| Crystal | Space group | Theory | Remark | Result |
|---|---|---|---|---|
| yttrium orthoaluminate | R-3c, no. 167 | r2SCAN+D3(BJ)-ATM | - | unit cell volume (hexagonal axes, Z = 6) 300.9 Å³ |
| SSeSn | P63mc, no. 186 | rev-vdW-DF2 | - | unit cell volume (Z = 2) 147.1 Å³ |
| Pt4RuZn | P4/mmm, no. 123 | DFT (PBEsol) | - | unit cell volume 86.19 Å³; number of atoms in the cell 6 |
| Ba2AgGa2 | C2/m | r2SCAN meta-GGA | - | volume of the conventional unit cell (Z = 4) 635.2 Å³ |
| Hf3Ti5Zr | P-62m, no. 189 | r2SCAN meta-GGA | - | unit cell volume (9 atoms) 177.2 Å³ |
| La5Y4Sc | P4/mmm | r2SCAN meta-GGA | - | conventional cell volume 348.5 Å³; number of atoms in the cell 10; volume per atom 34.85 Å³ |
| AlInO3 | R-3, no. 148 | PET-OMAD-S (machine-learned potential) | - | unit cell volume (hexagonal axes, Z = 6) 316.9 Å³ |
| Ag2Al7La3 | R-3m, no. 166 | r2SCAN meta-GGA | - | unit cell volume (hexagonal axes, Z = 3) 759.8 Å³ |
| Ag2Cl6GePb | R3, no. 146 | WC | - | unit cell volume (hexagonal axes) 754.0 Å³; number of atoms in the cell 30; volume per atom 25.13 Å³ |
| fluorite-type CoSi2 | Fm-3m | DFT (PBE) | - | unit-cell volume 154.0 Å³; number of atoms in the cell 12 |
| ZrSe2 | Fd-3m | DFT-LDA | - | unit-cell volume 1187 Å³; number of atoms in the cell 48 |
| Li2Na4Te9Ti3Zr | P3m1, no. 156 | r2SCAN meta-GGA | - | conventional cell volume (Z = 1) 507.5 Å³ |
| selenium disulfide | C2, no. 5 | PBE+D3(BJ) | doubtful | unit cell volume (Z = 2) 142.2 Å³ |
| Fe3Te3Tl | P63/m, no. 176 | SevenNet-l3i5 (machine-learned potential) | - | unit-cell volume (14 atoms) 332.1 Å³; volume per atom 23.72 Å³ |
| CaMn2O8P2 | C2/c, no. 15 | r2SCAN+U | - | cell volume 1330 Å³; number of atoms in the cell 104 |
| As2F2OSr2Ti2 | I4/mmm, no. 139 | r2SCAN meta-GGA | - | cell volume 319.3 Å³; number of formula units Z 2 |